Simulation summary

LAK run on Al3Ga2Sb3As2 [No. 160] finished: unit cell volume (hexagonal axes) = 835.5 Å³, number of formula units Z = 3
r2SCAN+rVV10 run on lithium bismuth chloride LiBi2Cl7 [No. 2] finished: cell volume = 557.8 Å³, number of atoms in the cell = 20
r²SCAN run on wurtzite CdS finished: unit cell volume (Z = 2) = 101.3 Å³
r²SCAN run on FeGeSe2 [No. 39] finished: unit cell volume (16 atoms) = 383.0 Å³, volume per atom = 23.94 Å³
GGA-PBE run on intermetallic IrCu [No. 65] finished: cell volume V (4 atoms) = 54.90 Å³, volume per atom = 13.73 Å³
r²SCAN run on pyrite-type NiP2 finished: unit cell volume (12 atoms) = 161.0 Å³, volume per atom = 13.42 Å³
GGA-PBEsol run on Nb3VC4 [Pm-3m] finished: cell volume = 84.24 Å³, number of atoms in the cell = 8, volume per atom = 10.53 Å³
PET-MAD-S 1.6 (machine-learned potential) run on magnesium titanium fluoride MgTiF6 [No. 225] finished: cell volume = 454.7 Å³, number of formula units Z = 4, volume per atom = 14.21 Å³